Simulation summary

## La3AlS6 (Cmc21), at 600 K
r2SCAN+rVV10 results
phonon frequency below which 50% of the heat is carried for a grain size of 100 nm: 42 cm^-1
phonon frequency below which 90% of the heat is carried for a grain size of 100 nm: 115 cm^-1

## monoclinic BiI2Br (#12), temp. 300 K
r2SCAN+rVV10 results
phonon frequency below which 50% of the heat is carried for a grain size of 100 nm: 22 cm^-1
phonon frequency below which 90% of the heat is carried for a grain size of 100 nm: 109 cm^-1

## tetragonal Ba2ZrSe2S2 (#139), temp. 300 K
r2SCAN+rVV10 results
phonon frequency below which 50% of the heat is carried for a grain size of 100 nm: 102 cm^-1
phonon frequency below which 90% of the heat is carried for a grain size of 100 nm: 204 cm^-1

## Mg2Zn3SeS4 (I-4m2), at 600 K
DFT (r2SCAN) results
phonon frequency below which 50% of the heat is carried for a grain size of 100 nm: 65 cm^-1
phonon frequency below which 90% of the heat is carried for a grain size of 100 nm: 133 cm^-1